C$_{15}$H$_{14}$ON$_2$ (space group #2) | HSE06 | calculated band gap: 4.9 eV